Simulation summary

## YbMn(PO4)2 (P-1, #2)
hybrid DFT (HSE06) results
calculated least direct gap: 3.48 eV

## Rb2U3Se8 (C2/m, #12)
hybrid DFT (HSE06) results
calculated least direct gap: 0.42 eV